{"compound": "LiFeSeO4Cl", "space_group": "P2_1/m", "method": "r²SCAN+U", "CBM effective mass [m₀]": 0.71}
{"compound": "Rb3HPo", "space_group": "Pm-3m", "method": "r²SCAN+rVV10", "CBM effective mass [m₀]": 0.33}
{"compound": "C8H18N2Te4", "space_group": "C2/m", "system": "under 0.5 GPa", "method": "rVV10", "CBM effective mass [m₀]": 1.42}
{"compound": "CBr2Se4", "space_group": "Pna2_1", "system": "+1.5% uniaxial deformation along [010]", "method": "v2-sregTM", "CBM effective mass [m₀]": 0.55}